Calculated properties

At the r²SCAN+rVV10 level, PuP2H8Cl6 (space group Fm-3m) shows an atomic volume of 18 Å3/atom. At the HSE06 hybrid DFT level, NbS2F2 (space group P-1) shows a theoretical monolayer bandgap E_g of 2.77 eV. At the r2SCAN meta-GGA level, RhHf3N (space group Cmcm) shows an ε′(633 nm) of -0.12 and an ε_2 at 633 nm of 18. At the PBEsol+DMFT at 600 K with a fixed double counting level, Ni7Fe5 (space group C2/m) shows a magnetic-ion character at the poorer band edge in DMFT, set to 0 if gapless or if a wide band determines the gap of 0.00 %. At the r2SCAN meta-GGA level, RuSrSi2 (space group P21/m) shows a reflection dip wavelength λ_dip of 670 nm and a reflectance at the dip minimum of 40 %. According to r2SCAN meta-GGA, CaPdAu2 (space group R-3m) has a 3d-projected local density of states at the Fermi level per eV per calcium atom of 0.20, a 4d-projected local density of states at the Fermi level per eV per palladium atom of 0.18 and a 5d-projected local density of states at the Fermi level per eV per gold atom of 0.070. According to r²SCAN+rVV10, AgRb2BrCl6 (space group I4/mmm) has an energy above the ground-state hull of 74 meV atom⁻¹, a crystal binding energy relative to isolated atoms of 2.56 eV per atom and a D_calc of 3.28 g/cc. According to HSE06 hybrid DFT, CaZnTeO5 (space group C2/c) has a theoretical E_g^dir of 3.82 eV, a theoretical band gap in the presence of spin-orbit coupling of 3.82 eV and a theoretical SOC-corrected minimum direct gap of 3.82 eV.